Computed values

Crystal  Symmetry  Theory  Result
Au4Mg3Ca2  P21/c  DFT (r2SCAN)  zz component of the Ca electric-field-gradient tensor in its principal axis system 0.69 ×10²¹ V/m²; Ca quadrupolar asymmetry parameter ηQ 0.90; unsigned quadrupole coupling constant (QCC) of Ca 0.684 MHz; max. NQR freq. (Ca) 0.134 MHz
Rh2Sc2O7  Fd-3m  DFT (r2SCAN)  zz component of the Sc electric-field-gradient tensor in its principal axis system -4.30 ×10²¹ V/m²; Sc quadrupolar asymmetry parameter ηQ 0.00; unsigned quadrupole coupling constant (QCC) of Sc 22.9 MHz; max. NQR freq. (Sc) 4.91 MHz; zz component of the Rh electric-field-gradient tensor in its principal axis system -6.91 ×10²¹ V/m²; Rh quadrupolar asymmetry parameter ηQ 0.00
Ba2IrAu3Sn4  P-4m2  DFT (r2SCAN)  zz component of the Ba electric-field-gradient tensor in its principal axis system -1.38 ×10²¹ V/m²; Ba quadrupolar asymmetry parameter ηQ 0.82; unsigned quadrupole coupling constant (QCC) of Ba 7.90 MHz; max. NQR freq. (Ba) 4.37 MHz
AlRb3F6  C2/m  DFT (r2SCAN)  zz component of the Al electric-field-gradient tensor in its principal axis system -0.033 ×10²¹ V/m²; Al quadrupolar asymmetry parameter ηQ 0.20; unsigned quadrupole coupling constant (QCC) of Al 0.115 MHz; max. NQR freq. (Al) 0.034 MHz
ScRbF4  Cmcm  DFT (r2SCAN)  zz component of the Rb electric-field-gradient tensor in its principal axis system 5.23 ×10²¹ V/m²; Rb quadrupolar asymmetry parameter ηQ 0.06; unsigned quadrupole coupling constant (QCC) of Rb 16.9 MHz; max. NQR freq. (Rb) 8.45 MHz; zz component of the Sc electric-field-gradient tensor in its principal axis system 2.46 ×10²¹ V/m²; Sc quadrupolar asymmetry parameter ηQ 0.55
Bi2AuPd8  C2/m  DFT (r2SCAN)  zz component of the Bi electric-field-gradient tensor in its principal axis system -14.4 ×10²¹ V/m²; Bi quadrupolar asymmetry parameter ηQ 0.60; unsigned quadrupole coupling constant (QCC) of Bi 147 MHz; max. NQR freq. (Bi) 23.8 MHz
Ba6AsSe2Br3  C2/m  r²SCAN+rVV10  zz component of the As electric-field-gradient tensor in its principal axis system 2.07 ×10²¹ V/m²; As quadrupolar asymmetry parameter ηQ 0.06; unsigned quadrupole coupling constant (QCC) of As 15.6 MHz; max. NQR freq. (As) 7.78 MHz; zz component of the Se electric-field-gradient tensor in its principal axis system 2.20 ×10²¹ V/m²; Se quadrupolar asymmetry parameter ηQ 0.01
Rb3Dy3TeS8  R-3m  r²SCAN+rVV10  zz component of the Rb electric-field-gradient tensor in its principal axis system -6.80 ×10²¹ V/m²; Rb quadrupolar asymmetry parameter ηQ 0.35; unsigned quadrupole coupling constant (QCC) of Rb 21.9 MHz; max. NQR freq. (Rb) 11.2 MHz; zz component of the Te electric-field-gradient tensor in its principal axis system -4.91 ×10²¹ V/m²; Te quadrupolar asymmetry parameter ηQ 0.00
ordered EuCd0.5Zn0.5  P4/mmm  DFT (r2SCAN)  zz component of the Zn electric-field-gradient tensor in its principal axis system 0.30 ×10²¹ V/m²; Zn quadrupolar asymmetry parameter ηQ 0.00; unsigned quadrupole coupling constant (QCC) of Zn 0.873 MHz; max. NQR freq. (Zn) 0.262 MHz
AuPt9Ti2  P4/mmm  DFT (r2SCAN)  zz component of the Ti electric-field-gradient tensor in its principal axis system -0.17 ×10²¹ V/m²; Ti quadrupolar asymmetry parameter ηQ 0.00; unsigned quadrupole coupling constant (QCC) of Ti 1.03 MHz; max. NQR freq. (Ti) 0.221 MHz
Pt3Pd2Rh2  C2/m  DFT (r2SCAN)  zz component of the Rh electric-field-gradient tensor in its principal axis system -0.84 ×10²¹ V/m²; Rh quadrupolar asymmetry parameter ηQ 0.69; Pd quadrupolar asymmetry parameter ηQ 0.99; unsigned quadrupole coupling constant (QCC) of Pd 8.69 MHz; max. NQR freq. (Pd) 2.30 MHz
GaTa4Si  P4/mcc  DFT (r2SCAN)  zz component of the Ta electric-field-gradient tensor in its principal axis system 10.3 ×10²¹ V/m²; Ta quadrupolar asymmetry parameter ηQ 0.47; unsigned quadrupole coupling constant (QCC) of Ta 793 MHz; max. NQR freq. (Ta) 166 MHz; zz component of the Ga electric-field-gradient tensor in its principal axis system 6.83 ×10²¹ V/m²; Ga quadrupolar asymmetry parameter ηQ 0.00
LaRhSn  Pnma  DFT (r2SCAN)  zz component of the Sn electric-field-gradient tensor in its principal axis system -10.1 ×10²¹ V/m²; Sn quadrupolar asymmetry parameter ηQ 0.33
AlAg3Sr  Cmcm  DFT (r2SCAN)  zz component of the Sr electric-field-gradient tensor in its principal axis system 3.61 ×10²¹ V/m²; Sr quadrupolar asymmetry parameter ηQ 0.19; unsigned quadrupole coupling constant (QCC) of Sr 26.6 MHz; max. NQR freq. (Sr) 4.42 MHz; zz component of the Al electric-field-gradient tensor in its principal axis system -0.68 ×10²¹ V/m²; Al quadrupolar asymmetry parameter ηQ 0.74
Rh3Zr4Ge  Pm  DFT (r2SCAN)  zz component of the Ge electric-field-gradient tensor in its principal axis system 4.57 ×10²¹ V/m²; Ge quadrupolar asymmetry parameter ηQ 0.65; unsigned quadrupole coupling constant (QCC) of Ge 21.7 MHz; max. NQR freq. (Ge) 3.49 MHz
CuNiY2  P21/m  DFT (r2SCAN)  zz component of the Ni electric-field-gradient tensor in its principal axis system -3.70 ×10²¹ V/m²; Ni quadrupolar asymmetry parameter ηQ 0.30; unsigned quadrupole coupling constant (QCC) of Ni 14.5 MHz; max. NQR freq. (Ni) 7.35 MHz; zz component of the Cu electric-field-gradient tensor in its principal axis system -4.92 ×10²¹ V/m²; Cu quadrupolar asymmetry parameter ηQ 0.30
Ir4ZrHf2Mg  R-3m  DFT (r2SCAN)  zz component of the Mg electric-field-gradient tensor in its principal axis system 0.19 ×10²¹ V/m²; Mg quadrupolar asymmetry parameter ηQ 0.00; unsigned quadrupole coupling constant (QCC) of Mg 0.917 MHz; max. NQR freq. (Mg) 0.275 MHz; zz component of the Hf electric-field-gradient tensor in its principal axis system 0.89 ×10²¹ V/m²; Hf quadrupolar asymmetry parameter ηQ 0.00
CrKGeS3  P21/m  DFT (r2SCAN)  zz component of the K electric-field-gradient tensor in its principal axis system -2.68 ×10²¹ V/m²; K quadrupolar asymmetry parameter ηQ 0.16; unsigned quadrupole coupling constant (QCC) of K 3.90 MHz; max. NQR freq. (K) 1.96 MHz; zz component of the Cr electric-field-gradient tensor in its principal axis system 0.94 ×10²¹ V/m²; Cr quadrupolar asymmetry parameter ηQ 0.87
Cu2MnTi3P6O24  P1  r²SCAN+U  zz component of the Mn electric-field-gradient tensor in its principal axis system -7.82 ×10²¹ V/m²; Mn quadrupolar asymmetry parameter ηQ 0.51; unsigned quadrupole coupling constant (QCC) of Mn 62.4 MHz; max. NQR freq. (Mn) 17.9 MHz
Cs4Na2ScGaF12  R-3m  DFT (r2SCAN)  zz component of the Na electric-field-gradient tensor in its principal axis system 0.00 ×10²¹ V/m²; zz component of the Sc electric-field-gradient tensor in its principal axis system 0.42 ×10²¹ V/m²; Sc quadrupolar asymmetry parameter ηQ 0.00; unsigned quadrupole coupling constant (QCC) of Sc 2.26 MHz; max. NQR freq. (Sc) 0.483 MHz; zz component of the Ga electric-field-gradient tensor in its principal axis system -0.99 ×10²¹ V/m²
Zn4ZrMg3  P4/mmm  DFT (r2SCAN)  zz component of the Zr electric-field-gradient tensor in its principal axis system -2.95 ×10²¹ V/m²; Zr quadrupolar asymmetry parameter ηQ 0.00; unsigned quadrupole coupling constant (QCC) of Zr 12.5 MHz; max. NQR freq. (Zr) 3.76 MHz; zz component of the Zn electric-field-gradient tensor in its principal axis system -2.07 ×10²¹ V/m²; Zn quadrupolar asymmetry parameter ηQ 0.92
RhRuTaO6  P42nm  DFT (r2SCAN)  zz component of the Rh electric-field-gradient tensor in its principal axis system -4.80 ×10²¹ V/m²; Rh quadrupolar asymmetry parameter ηQ 0.17; zz component of the Ru electric-field-gradient tensor in its principal axis system 13.0 ×10²¹ V/m²; Ru quadrupolar asymmetry parameter ηQ 0.21; unsigned quadrupole coupling constant (QCC) of Ru 144 MHz; max. NQR freq. (Ru) 42.9 MHz
Ir4ScLa2As3  P-4m2  DFT (r2SCAN)  zz component of the La electric-field-gradient tensor in its principal axis system 4.51 ×10²¹ V/m²; La quadrupolar asymmetry parameter ηQ 0.07; unsigned quadrupole coupling constant (QCC) of La 22.5 MHz; max. NQR freq. (La) 4.82 MHz; zz component of the Sc electric-field-gradient tensor in its principal axis system 0.59 ×10²¹ V/m²; Sc quadrupolar asymmetry parameter ηQ 0.00
C12H12AlCl2N  P21  r²SCAN+rVV10  zz component of the N electric-field-gradient tensor in its principal axis system -7.16 ×10²¹ V/m²; N quadrupolar asymmetry parameter ηQ 0.04; unsigned quadrupole coupling constant (QCC) of N 3.54 MHz; max. NQR freq. (N) 2.69 MHz; zz component of the Al electric-field-gradient tensor in its principal axis system -4.26 ×10²¹ V/m²; Al quadrupolar asymmetry parameter ηQ 0.34
TiZn3Ga3  R-3m  DFT (r2SCAN)  zz component of the Ti electric-field-gradient tensor in its principal axis system 0.34 ×10²¹ V/m²; Ti quadrupolar asymmetry parameter ηQ 0.00; unsigned quadrupole coupling constant (QCC) of Ti 2.05 MHz; max. NQR freq. (Ti) 0.440 MHz; zz component of the Zn electric-field-gradient tensor in its principal axis system -7.82 ×10²¹ V/m²; Zn quadrupolar asymmetry parameter ηQ 0.48
Bi2Mn3Se2  C2/m  DFT (r2SCAN)  zz component of the Se electric-field-gradient tensor in its principal axis system 2.92 ×10²¹ V/m²; Se quadrupolar asymmetry parameter ηQ 0.27
Pd6Ni2Cr  Fmmm  DFT (r2SCAN)  zz component of the Cr electric-field-gradient tensor in its principal axis system 1.73 ×10²¹ V/m²; Cr quadrupolar asymmetry parameter ηQ 0.14; unsigned quadrupole coupling constant (QCC) of Cr 6.28 MHz; max. NQR freq. (Cr) 3.15 MHz; zz component of the Ni electric-field-gradient tensor in its principal axis system 7.08 ×10²¹ V/m²; Ni quadrupolar asymmetry parameter ηQ 0.05
Ag3Mg6Sr2  P-62m  DFT (r2SCAN)  zz component of the Sr electric-field-gradient tensor in its principal axis system -0.49 ×10²¹ V/m²; Sr quadrupolar asymmetry parameter ηQ 0.00; unsigned quadrupole coupling constant (QCC) of Sr 3.64 MHz; max. NQR freq. (Sr) 0.606 MHz; zz component of the Ag electric-field-gradient tensor in its principal axis system -3.04 ×10²¹ V/m²; Ag quadrupolar asymmetry parameter ηQ 0.59
C12H11Cl2HgNOS  P-1  r²SCAN+rVV10  zz component of the N electric-field-gradient tensor in its principal axis system 4.03 ×10²¹ V/m²; N quadrupolar asymmetry parameter ηQ 0.62; unsigned quadrupole coupling constant (QCC) of N 1.99 MHz; max. NQR freq. (N) 1.80 MHz; zz component of the O electric-field-gradient tensor in its principal axis system 25.2 ×10²¹ V/m²; O quadrupolar asymmetry parameter ηQ 0.46
ScPt9Al2  P4/mmm  DFT (r2SCAN)  zz component of the Sc electric-field-gradient tensor in its principal axis system 0.08 ×10²¹ V/m²; Sc quadrupolar asymmetry parameter ηQ 0.00; unsigned quadrupole coupling constant (QCC) of Sc 0.414 MHz; max. NQR freq. (Sc) 0.089 MHz; zz component of the Al electric-field-gradient tensor in its principal axis system -0.07 ×10²¹ V/m²; Al quadrupolar asymmetry parameter ηQ 0.00
Sn2LiIBr4  C2/m  r²SCAN+rVV10  zz component of the I electric-field-gradient tensor in its principal axis system -30.6 ×10²¹ V/m²; I quadrupolar asymmetry parameter ηQ 0.53; unsigned quadrupole coupling constant (QCC) of I 509 MHz; max. NQR freq. (I) 146 MHz
Mn2Au6Al  P42/mnm  DFT (r2SCAN)  zz component of the Mn electric-field-gradient tensor in its principal axis system 0.44 ×10²¹ V/m²; unsigned quadrupole coupling constant (QCC) of Mn 3.52 MHz; max. NQR freq. (Mn) 1.03 MHz; zz component of the Al electric-field-gradient tensor in its principal axis system -0.77 ×10²¹ V/m²; Al quadrupolar asymmetry parameter ηQ 0.79